Computed values

Rb$_{2}$PbSnPo$_{4}$ (space group I$\bar{4}$2m, no. 121) by r2SCAN+rVV10 → theoretical least direct gap 1.01 eV
KNaSb$_{2}$S$_{4}$ (space group P1, no. 1) by HSE06 → theoretical least direct gap 2.27 eV
USnTe$_{4}$ (space group Imm2, no. 44) by r2SCAN+rVV10 → theoretical least direct gap 0.46 eV
TlPdF$_{3}$ (space group Pm$\bar{3}$m, no. 221) by HSE06 → theoretical least direct gap 3.57 eV, density 7.49 g/cm³; vs measured: density = 7.67 g/cm³ (perovskite, X-ray)
SrSO$_{4}$ (space group P2$_{1}$/c, no. 14) by r2SCAN → theoretical least direct gap 6.86 eV
Cs2Mo6O19 (space group Fm-3m) by r2SCAN → theoretical least direct gap 3.04 eV
LiSbTe$_{2}$ (space group R$\bar{3}$m, no. 166) by HSE06+D3 → theoretical least direct gap 1.07 eV, density 6.16 g/cm³, energy above competing phases 17 meV/atom
K6Ni5Mn6O23 (space group P1) by r2SCAN+U → theoretical least direct gap 1.02 eV